With r²SCAN, we obtain for La$_{3}$SnN (Cmcm) (remark: the magnetic order is undecided) a total spin moment of 0.91 μB per formula unit.
Calculations on BaMnFeF$_{7}$ (P2$_{1}$/c) with r2SCAN+U yield a total spin moment of 0.00 μB per formula unit.
Calculations on lithium orthothioborate (R3c) with r²SCAN yield a total spin moment of 0.00 μB per formula unit.
Calculations on MgZn$_{11}$Ti$_{24}$O$_{60}$ (Imm2) with r²SCAN yield a total spin moment of 0.00 μB per formula unit.